DFT results

1. Sb<sub>2</sub>OF<sub>4</sub> (space group Cm): r2SCAN+D3 interchain binding energy 278 meV/Å, interchain E<sub>b</sub> (no vdW correction) 193 meV/Å
2. Tl2PdBr3F (space group Amm2): r2SCAN+rVV10 interchain binding energy 473 meV/Å